First-principles data

With r2SCAN+rVV10, we obtain for glassy ZnO-HfO2-SnO2 (molar ratio 74:15:11) (remark: a learned potential made the glass; this method failed its lab check; its conductivities tend to be low) an Allen–Feldman thermal conductivity κAF at T = 600 K of 0.909 W m-1 K-1.